Calculated properties

compound & symmetry & case & theory & remark & result \\
\hline
Sc2CrMn2Fe & C2/m & - & EV93 & doubtful & average DOS within approximately ±0.2 eV of the Fermi level 0.890 states/eV per atom; spin polarisation of the electronic states near the Fermi level -46.78 %; maximum site-projected spin moment 2.708 μB \\
Hf3O & P6322 & (11-20) slab, 8.3 Å thin film & PBEsol & - & average DOS within approximately ±0.2 eV of the Fermi level 0.976 states/eV per atom \\
UCoP2 & P4/nmm & +1% uniaxial strain parallel to [001] & HSE06 & - & average DOS within approximately ±0.2 eV of the Fermi level 0.382 states/eV per atom; spin polarisation of the electronic states near the Fermi level -5.70 %; maximum site-projected spin moment 1.818 μB \\
NbAu2Ag & P4/mmm & - & WC & - & average DOS within approximately ±0.2 eV of the Fermi level 0.623 states/eV per atom; average v_F 5.411 10⁵ m/s \\
Ca2CuIn & P4/mmm & - & HSE06 & - & average DOS within approximately ±0.2 eV of the Fermi level 0.573 states/eV per atom \\
ScZn2 & P63/mmc & (10-10) slab, 13.5 Å thin film & vdW-DF-C09 & - & average DOS within approximately ±0.2 eV of the Fermi level 0.915 states/eV per atom \\
orthorhombic tungsten diphosphide & - & shear strain of +2.25% between the [010] and [100] directions & rVV10 & - & average DOS within approximately ±0.2 eV of the Fermi level 0.182 states/eV per atom \\
AuAg5 & P4/mmm & - & rSCAN & - & average DOS within approximately ±0.2 eV of the Fermi level 0.264 states/eV per atom \\
Sc3As2S & Immm & (001) surface, 11.3 Å film & PBEsol & - & average DOS within approximately ±0.2 eV of the Fermi level 0.472 states/eV per atom \\
WPd3 & I4/mmm & at 2.5 GPa & LDA & - & average DOS within approximately ±0.2 eV of the Fermi level 0.663 states/eV per atom; average v_F 3.909 10⁵ m/s \\
Ta2V2CN & Imm2 & - & HSE12s & - & average DOS within approximately ±0.2 eV of the Fermi level 0.545 states/eV per atom \\
Ti6Al2O & - & (0001) film, about 9 Å thick (on the ordered crystal's own axes), with Hf for the outermost Ti & TASK & - & average DOS within approximately ±0.2 eV of the Fermi level 0.865 states/eV per atom \\
Si3CSn2 & Imm2 & - & SCAN & - & average DOS within approximately ±0.2 eV of the Fermi level 0.120 states/eV per atom \\
Hf4InC2Sb & P-6m2 & - & PBEsol & - & average DOS within approximately ±0.2 eV of the Fermi level 0.323 states/eV per atom \\
MgPtAl5 & P4/mmm & - & LDA & - & average DOS within approximately ±0.2 eV of the Fermi level 0.347 states/eV per atom \\
Rh3Ga & Pm-3m & (311) slab, 11.4 Å thin film & BEEF-vdW & - & average DOS within approximately ±0.2 eV of the Fermi level 1.274 states/eV per atom \\
Ag2Zn & I4/mmm & ε_biax = -1.2% in the (100) plane & LAK & - & average DOS within approximately ±0.2 eV of the Fermi level 0.268 states/eV per atom; average v_F 11.95 10⁵ m/s \\
Ti6PdPt & Pm-3 & - & r²SCAN & - & average DOS within approximately ±0.2 eV of the Fermi level 1.213 states/eV per atom \\
Re5Fe3 & Cmmm & - & LDA & - & average DOS within approximately ±0.2 eV of the Fermi level 0.943 states/eV per atom; Voigt–Reuss–Hill shear modulus 175.9 GPa; Hill Young's modulus E_H 456.7 GPa; VRH Poisson's ratio 0.298; isotropic aggregate V_P 5.828 km/s; transverse elastic wave velocity in the polycrystal 3.126 km/s \\
Nb2V2B3 & C2/m & in the unit cell of Nb2V2C3 & r²SCAN & - & average DOS within approximately ±0.2 eV of the Fermi level 0.366 states/eV per atom \\
W2TiSiC4 & P3m1 & ε_biax = -1% in the (0001) plane & LDA & - & average DOS within approximately ±0.2 eV of the Fermi level 0.470 states/eV per atom \\
W2Mo & Cmmm & - & OFR2 & - & average DOS within approximately ±0.2 eV of the Fermi level 0.487 states/eV per atom \\
CaMg5Sn6 & C2/m & (010) slab, 14.3 Å thin film & r²SCAN & - & average DOS within approximately ±0.2 eV of the Fermi level 0.410 states/eV per atom \\
Cs2AgPbF6 & Fm-3m & - & LDA+U & - & average DOS within approximately ±0.2 eV of the Fermi level 0.150 states/eV per atom \\